{"compound": "NbZrC", "space_group": "R3m, rhombohedral", "method": "PET-MAD-S 1.6 (machine-learned potential)", "lowest Γ-point phonon frequency excluding acoustic modes (imaginary reported as negative) [cm-1]": 150.0}
{"compound": "InCd2Ca3", "space_group": "P4/mmm, tetragonal", "method": "r2SCAN", "formation energy [eV/atom]": -0.4}
{"compound": "NaLi3I4", "space_group": "Pmn21", "method": "r²SCAN+rVV10", "D_calc [g/cc]": 3.31, "signed distance to the hull of all other phases (positive above) [meV per atom]": 31, "cohesion energy [eV/atom]": 2.84}
{"compound": "ZrW2", "space_group": "Fd-3m", "system": "+1% biaxial strain in the (110) plane", "method": "PBE", "electronic density of states near the Fermi level (within about 0.2 eV) [states/eV per atom]": 0.461}
{"compound": "CoCsF4", "space_group": "P4/nmm, tetragonal", "method": "r²SCAN+U", "maximum local magnetic moment [Bohr magnetons]": 3.07, "μ_0M [T]": 0.00, "energetic preference for ferromagnetism over the lowest-lying alternative ordering [meV per magnetic atom]": -106}
{"compound": "hcp yttrium", "method": "PET-OMat-S (machine-learned potential)", "lowest Γ-point phonon frequency excluding acoustic modes (imaginary reported as negative) [cm-1]": 77.25}
{"compound": "Sr2CoSbO6", "space_group": "P21/c", "method": "r2SCAN", "μ_0M [T]": 0.00, "energetic preference for ferromagnetism over the lowest-lying alternative ordering [meV per magnetic atom]": -67}
{"compound": "CaLi6Br8", "space_group": "Fm-3m, cubic", "method": "r²SCAN, of the electrons alone, at long wavelengths", "refractive index (RI)": 1.780, "refractive index anisotropy (Δn)": 0.000}